Simulation summary

Calculations on monoclinic SnSc2Te4 [#12] with r2SCAN+rVV10 yield an electrons per atom (filled shells, Sc 3d) of 1.7, a band centre from the valence band top (filled shells, Sc 3d) of -2.67 eV, an electrons per atom (filled shells, Sn 5s) of 1.9, a band centre from the valence band top (filled shells, Sn 5s) of -6.23 eV, an electrons per atom (filled shells, Sn 5p) of 1.8 and an electrons per atom (filled shells, Te 5s) of 1.8.

Calculations on tetragonal Nb2Y2GeSi [#99] with DFT (r2SCAN) yield an electrons per atom (filled shells, Y 4d) of 2.1, a band centre from the Fermi level (filled shells, Y 4d) of -1.83 eV, an electrons per atom (filled shells, Nb 4d) of 4.3, a band centre from the Fermi level (filled shells, Nb 4d) of -1.88 eV, an electrons per atom (filled shells, Ge 4s) of 1.3 and a band centre from the Fermi level (filled shells, Ge 4s) of -8.73 eV.

With DFT (r2SCAN), we obtain for Ce2CrN3 [Immm] an electrons per atom (filled shells, N 2p) of 3.9 and a band centre from the Fermi level (filled shells, N 2p) of -3.34 eV.

Calculations on ScOF [Pbca] with DFT (r2SCAN) yield an electrons per atom (filled shells, Sc 3d) of 1.1, a band centre from the valence band top (filled shells, Sc 3d) of -2.48 eV, an electrons per atom (filled shells, O 2p) of 5.0, a band centre from the valence band top (filled shells, O 2p) of -1.32 eV, an electrons per atom (filled shells, F 2p) of 5.6 and a band centre from the valence band top (filled shells, F 2p) of -3.65 eV.

With DFT (r2SCAN), we obtain for tetragonal CoPrSb2 [#129] an electrons per atom (filled shells, Pr 5d) of 2.3, a band centre from the Fermi level (filled shells, Pr 5d) of -2.57 eV, an electrons per atom (filled shells, Co 3d) of 7.9, a band centre from the Fermi level (filled shells, Co 3d) of -1.98 eV, an electrons per atom (filled shells, Sb 5s) of 1.6 and a band centre from the Fermi level (filled shells, Sb 5s) of -9.67 eV.

Calculations on rhombohedral Mn2ZnCs3Cl9 [#160] with r2SCAN+U+rVV10 yield an electrons per atom (filled shells, Cs 5p) of 6.0, a band centre from the valence band top (filled shells, Cs 5p) of -6.64 eV, an electrons per atom (filled shells, Zn 3d) of 10, a band centre from the valence band top (filled shells, Zn 3d) of -5.77 eV, an electrons per atom (filled shells, Mn 3d) of 5.2 and a band centre from the valence band top (filled shells, Mn 3d) of -2.79 eV.

With DFT (r2SCAN), we obtain for monoclinic SnCa8Ge2 [#12] an electrons per atom (filled shells, Ge 4p) of 4.4 and a band centre from the Fermi level (filled shells, Ge 4p) of -2.07 eV.

Calculations on monoclinic C10H14AgNO6S [#4] with r2SCAN+rVV10 yield an electrons per atom (filled shells, Ag 4d) of 9.9, a band centre from the valence band top (filled shells, Ag 4d) of -2.34 eV, an electrons per atom (filled shells, C 2p) of 2.8, a band centre from the valence band top (filled shells, C 2p) of -5.36 eV, an electrons per atom (filled shells, O 2p) of 4.9 and a band centre from the valence band top (filled shells, O 2p) of -4.73 eV.